formula; space group; method; onset of direct absorption at 1 per μm [eV]; computed onset above band gap [eV]; onset of direct absorption at 10 per μm [eV]; direct absorption at 589 nm [per μm]; efficiency of an ideal solar cell 0.5 μm thick by direct absorption [%]
BaCu(SeO4)2; P-1; r²SCAN shifted to the HSE06 gap; 4.24; 0.06; 5.83; 0.00; 0.0
SrCrSeO6; C2; r²SCAN shifted to the HSE06 gap; 2.88; 0.00; 4.23; 0.00; 4.6
NaUIBr4; C2/m; r²SCAN+U shifted to the HSE06 gap; 3.16; 0.25; 4.53; 0.00; 2.8
Sr3O2Cl2; C2/m; r²SCAN+rVV10 shifted to the HSE06 gap; 4.78; 0.47; 5.72; 0.00; 0.0
Cs5BiO4F2; Amm2; r²SCAN+rVV10 shifted to the HSE06 gap; 3.91; 0.19; 4.16; 0.00; 0.2
ZrF4; P-1; r²SCAN shifted to the HSE06 gap; 8.12; 0.37; 8.60; 0.00; 0.0
Ac2O2(CN2); P-3m1; r²SCAN shifted to the HSE06 gap; 5.38; 0.79; 5.68; 0.00; 0.0
Y2O2(O2); C2/m; r²SCAN shifted to the HSE06 gap; 5.93; 0.19; 6.10; 0.00; 0.0
RbLiMgSe2; C2/m; r²SCAN+rVV10 shifted to the HSE06 gap; 3.62; 0.06; 4.63; 0.00; 0.8
(NH4)2SiF6; P63mc; r²SCAN+rVV10 shifted to the HSE06 gap; 9.99; 0.57; 10.36; 0.00; 0.0
Tl2NpCl6; P21/c; r²SCAN+rVV10 shifted to the HSE06 gap; 3.53; 0.18; 4.99; 0.00; 0.7
FrCuThS3; Cmcm; r²SCAN+rVV10 shifted to the HSE06 gap; 3.31; 0.38; 3.80; 0.00; 2.1
Na3VCl6; C2; r²SCAN+U+rVV10 shifted to the HSE06 gap; 3.17; 0.16; 4.73; 0.00; 1.1
zero-dimensional perovskite Cs4PbBr6; R-3c; r²SCAN shifted to the HSE06 gap with spin–orbit coupling; 3.95; 0.01; 3.96; 0.00; 0.0
FrReO4; I41/a; r²SCAN shifted to the HSE06 gap; 6.01; 0.05; 6.07; 0.00; 0.0
Cs2Cu2P6O18·8H2O; P-1; r²SCAN shifted to the HSE06 gap; 6.23; 1.62; 9.95; 0.00; 0.0